With SCAN, we obtain for TlPdF3 (space group Pm-3m, no. 221) a theoretical energy band gap of 0.00 eV.
With r²SCAN, we obtain for Rh4Ir (space group I4/m, no. 87) a width of the hyperbolic frequency range of 0.00 eV and a mean interband ε″ (800–2500 nm) of 64.
Calculations on ScIrNiIn (space group F-43m, no. 216) with r²SCAN yield a lowest optical phonon frequency at Γ (imaginary shown as negative) of 124.1 cm⁻¹.
With linear response in PBEsol, we obtain for Hf2ZrN (space group P6_3/mmc, no. 194) an electron-phonon mass enhancement parameter λ of 2.72.
With r2SCAN+rVV10, we obtain for Rb2TeBr2Cl4 (space group I4/m, no. 87) a heat of formation of -1.43 eV atom⁻¹.
With GGA-PBEsol, we obtain for TiTa3O8 (space group Immm, no. 71) an average volume per atom of 11.4 Å3/atom.
With r2SCAN+rVV10 with HSE06 band edges, we obtain for Fe on Ag's site in TlAgTe (space group Pnma) a ZPL energy for hole capture by the 0 charge state of 0.82 eV, a relaxation energy E_rel (hole capture, initial charge 0) of 0.13 eV, a peak photon energy emitted if hole capture by the 0 charge state is radiative of 0.69 eV and a PL band width W(300 K) for hole capture by the 0 state of 0.20 eV.
Calculations on the neutral tantalum vacancy (V(Ta)) in rutile tantalum dioxide (μ_Ta at the Ta-rich limit) with r²SCAN (remark: Another defect let the crystal relax to a form that is 11 meV per atom lower, so the crystal is unstable at 0 K, and these numbers are for the undistorted form) yield an unrelaxed defect formation energy of 4.41 eV and a total magnetic moment change ΔM of 0.0 Bohr magnetons.